Simulation summary

| Crystal | Space group | Theory | Unit-cell volume (Z = 4) [Å³] |
|---|---|---|---|
| FeMoTa2 | Fm-3m | rSCAN | 245.0 |